| compound | space group | functional | result |
|---|---|---|---|
| Sc4MnAl3 | Pmmm | DFT-r2SCAN | G 45.1 GPa; elastic modulus 113 GPa; ν 0.25; mass per unit volume 3.39 g/cm³; bulk modulus B 76.7 GPa; elastic anisotropy index Aᵁ 3.7 |
| ZnAl10O16 | R3m | DFT-r2SCAN | G 115 GPa; elastic modulus 292 GPa; ν 0.27; mass per unit volume 3.92 g/cm³; bulk modulus B 211 GPa; elastic anisotropy index Aᵁ 0.84 |
| Co4Be3Ge | P4/mmm | r2SCAN+rVV10 | G 143 GPa; elastic modulus 354 GPa |
| TiMnB3 | Cmcm | DFT-r2SCAN | G 231 GPa; elastic modulus 525 GPa; ν 0.14; mass per unit volume 5.28 g/cm³; bulk modulus B 238 GPa; elastic anisotropy index Aᵁ 0.10 |
| La5AgIn4 | P4/mmm | DFT-r2SCAN | G 22.1 GPa; elastic modulus 57.9 GPa; ν 0.31; mass per unit volume 6.92 g/cm³; bulk modulus B 49.8 GPa; elastic anisotropy index Aᵁ 1.8 |
| zinc germanium nitride | P-4m2 | DFT-r2SCAN | G 104 GPa; elastic modulus 264 GPa |
| Y3NiPdCuAl3 | P-6 | DFT-r2SCAN | G 40.7 GPa; elastic modulus 107 GPa; ν 0.31; mass per unit volume 5.60 g/cm³; bulk modulus B 94.6 GPa; elastic anisotropy index Aᵁ 0.31 |
| CaYCu4 | Immm | DFT-r2SCAN | G 20.4 GPa; elastic modulus 55.9 GPa; ν 0.37; mass per unit volume 5.65 g/cm³; bulk modulus B 68.5 GPa; elastic anisotropy index Aᵁ 0.30 |